HfGa₂ (Cmcm, orthorhombic) by HSE06 hybrid DFT → lowest Γ-point phonon frequency excluding acoustic modes (imaginary reported as negative) 69.66 cm⁻¹
V₂Al (Cmcm, orthorhombic), at 6 GPa by DFT (PBEsol) → lowest Γ-point phonon frequency excluding acoustic modes (imaginary reported as negative) 165.7 cm⁻¹
Cs₂PoI₆ (I4/m, tetragonal) by DFT (PBEsol) → lowest Γ-point phonon frequency excluding acoustic modes (imaginary reported as negative) 11.56 cm⁻¹, average ε∞ 5.489, zero-frequency electronic refractive index (directional average) 2.343
KPt₂Se₃ (R3̄m, rhombohedral), on the lattice of RbPt2Se3 by DFT (PBEsol) → lowest Γ-point phonon frequency excluding acoustic modes (imaginary reported as negative) 47.41 cm⁻¹
InGaAl₃Sb₅ (Imm2, orthorhombic) by PET-OMat-S (machine-learned potential) → lowest Γ-point phonon frequency excluding acoustic modes (imaginary reported as negative) 39.37 cm⁻¹
CdMgSTe (Pmm2, orthorhombic), -2.25% biaxial strain in the (100) plane, other dimensions held by DFT (PBEsol) → lowest Γ-point phonon frequency excluding acoustic modes (imaginary reported as negative) 44.59 cm⁻¹
IrPdGe₄ (P4/mmm, tetragonal) by MACE-MPA-0 (machine-learned potential) → lowest Γ-point phonon frequency excluding acoustic modes (imaginary reported as negative) 71.20 cm⁻¹
W₄GaGe (P4/mmm, tetragonal) by DFT (PBEsol) → lowest Γ-point phonon frequency excluding acoustic modes (imaginary reported as negative) -44.26 cm⁻¹
Ge₂Bi₂Se₅ (Cm, monoclinic) by MACE-MPA-0 (machine-learned potential) → lowest Γ-point phonon frequency excluding acoustic modes (imaginary reported as negative) -85.70 cm⁻¹
SnZnS₂ (P3m1, trigonal) by DFT (PBEsol) → lowest Γ-point phonon frequency excluding acoustic modes (imaginary reported as negative) 56.02 cm⁻¹
NbRhCu₄ (F4̄3m, cubic), at 3 GPa by HSE12 → lowest Γ-point phonon frequency excluding acoustic modes (imaginary reported as negative) 89.57 cm⁻¹
B2 RhAl (Pm3̄m, cubic), +1% uniaxial strain along [110] by HSE06 hybrid DFT → lowest Γ-point phonon frequency excluding acoustic modes (imaginary reported as negative) 271.5 cm⁻¹